{"compound": "TaGa2", "space_group": "I4/mmm", "method": "DFT-r2SCAN", "volume of the conventional unit cell (6 atoms) [Å³]": 96.84}
{"compound": "orthorhombic Cd5Hf5MnZr", "space_group": "Imm2", "method": "DFT-r2SCAN", "unit cell volume (Z = 2) [Å³]": 483.5}
{"compound": "orthorhombic HInO2", "space_group": "Pmn21", "method": "DFT-r2SCAN", "cell volume [Å³]": 80.24, "number of atoms in the cell": 8}
{"compound": "BaGaGeH", "space_group": "P3m1", "method": "DFT-r2SCAN", "unit cell volume (4 atoms) [Å³]": 85.83}
{"compound": "orthorhombic Co4GeIn3", "space_group": "Pmmm", "method": "DFT-PBEsol", "unit-cell volume [Å³]": 111.9, "number of atoms in the cell": 8}
{"compound": "orthorhombic BeP4Si2Zn", "space_group": "Fmm2", "method": "DFT-r2SCAN", "volume of the unit cell [Å³]": 564.8, "number of atoms in the cell": 32, "volume per atom [Å³]": 17.65}
{"compound": "rhombohedral F6InRh", "space_group": "R-3", "method": "DFT-r2SCAN", "unit cell volume (hexagonal axes, Z = 3) [Å³]": 313.4}
{"compound": "RuCoAl", "space_group": "Cmcm", "method": "DFT-PBEsol", "unit cell volume [Å³]": 150.9, "number of atoms in the cell": 12}
{"compound": "D022 Al3Ta", "method": "DFT (LDA)", "cell volume [Å³]": 121.6, "number of atoms in the cell": 8, "volume per atom [Å³]": 15.20}
{"compound": "Tl", "space_group": "P63/mmc", "method": "vdW-DF-C09", "conventional cell volume [Å³]": 58.71, "number of atoms in the cell": 2, "volume per atom [Å³]": 29.36}
{"compound": "Ag3CuSe2", "space_group": "R32", "method": "PET-OMAD-S (machine-learned potential)", "conventional cell volume (hexagonal axes, Z = 3) [Å³]": 364.2}
{"compound": "orthorhombic Mo2S8WZr", "space_group": "Pmm2", "method": "GFN1-xTB (tight binding)", "remark": "doubtful: it relaxed to a cell whose proportions differ from the given one's by over 8%", "unit cell volume (Z = 1) [Å³]": 220.7}
{"compound": "orthorhombic Al3SnTa2", "space_group": "Fmmm", "method": "rVV10", "volume of the conventional unit cell (24 atoms) [Å³]": 536.0}
{"compound": "B-type Lu2O3", "method": "DFT-r2SCAN", "unit-cell volume (30 atoms) [Å³]": 385.5, "volume per atom [Å³]": 12.85}
{"compound": "orthorhombic CdTe3Zn2", "space_group": "C222", "method": "DFT-PBEsol", "volume of the conventional unit cell (Z = 2) [Å³]": 319.3, "volume per atom [Å³]": 26.61}
{"compound": "U3Si", "space_group": "I4/mcm", "method": "DFT-PBE", "unit cell volume (16 atoms) [Å³]": 307.7}
{"compound": "rhombohedral Ge5Pb2SeTe6", "space_group": "R3m", "method": "DFT-PBEsol", "cell volume (hexagonal axes) [Å³]": 1151, "number of atoms in the cell": 42}
{"compound": "hexagonal Ca5Ir19Si12", "space_group": "P-62m", "method": "DFT-r2SCAN", "volume of the unit cell [Å³]": 559.8, "number of formula units Z": 1}
{"compound": "tetragonal GaSbSe4", "space_group": "P-42c", "method": "DFT (LDA)", "remark": "doubtful: it relaxed to a cell whose proportions differ from the given one's by over 8%", "unit cell volume (Z = 2) [Å³]": 361.0}
{"compound": "Li2MnS3", "space_group": "C2/m", "method": "r2SCAN+rVV10", "cell volume [Å³]": 374.6, "number of atoms in the cell": 24, "volume per atom [Å³]": 15.61}
{"compound": "Pr3Os4Ge13", "space_group": "Pm-3n", "method": "DFT-r2SCAN", "unit cell volume (Z = 2) [Å³]": 766.4}
{"compound": "L10 PtV", "method": "DFT-r2SCAN", "cell volume V [Å³]": 28.07, "number of formula units Z": 1}
{"compound": "triclinic MoNaO6Si2", "space_group": "P-1", "method": "DFT-r2SCAN", "volume of the unit cell [Å³]": 218.4, "number of atoms in the cell": 20, "volume per atom [Å³]": 10.92}
{"compound": "V6Hg2N", "space_group": "P4/mmm", "method": "DFT-PBEsol", "cell volume (9 atoms) [Å³]": 119.0}